First-principles data

At the MACE-MPA-0 (machine-learned potential) level, Pb2HfSnO6 in #107 shows a cell volume of 287.7 Å³, a number of atoms in the cell of 20 and a volume per atom of 14.38 Å³. At the BLYP level, LiZrCu4 in F-43m shows a cell volume (Z = 4) of 353.1 Å³. According to DFT (r2SCAN), YScCd in #107 has a volume of the conventional unit cell (6 atoms) of 155.1 Å³. At the DFT-PBE level, Sr3HfVO7 in #107 shows a unit-cell volume (Z = 2) of 334.7 Å³. According to DFT (r2SCAN), Mg2Ga5 in #139 has a cell volume V (28 atoms) of 518.8 Å³. According to DFT (r2SCAN), RuPdAl2 in #123 has a cell volume V of 54.16 Å³ and a number of formula units Z of 1. According to EAM (force field), TaW5 in #164 has a unit cell volume of 96.83 Å³, a number of atoms in the cell of 6 and a volume per atom of 16.14 Å³. According to PBE+D3(BJ), Bi4Sb4Se6Te5S in #6 has a unit cell volume of 584.1 Å³ and a number of formula units Z of 1. At the vdW-DF2 level, Ta2ReS2Se4 in #156 shows a cell volume (Z = 1) of 216.0 Å³ and a volume per atom of 24.00 Å³. At the DFT-PBEsol level, BaSr3Ga4In4 in #6 shows a unit cell volume of 317.0 Å³ and a number of formula units Z of 1. According to DFT (r2SCAN), NaMg2AlF8 in Cmmm has a unit-cell volume (24 atoms) of 264.0 Å³. At the DFT (r2SCAN) level, CaLaMgSbO6 in #7 shows a conventional cell volume (20 atoms) of 246.2 Å³.